Computed values

Q: What does PBEsol+DMFT give for monoclinic Mn6Sn2CN (space group C2/m, No. 12)?
A: The largest lasting moment of a d shell in the paramagnet is 2.784 μB and the largest instantaneous moment of a d shell is 3.139 μB.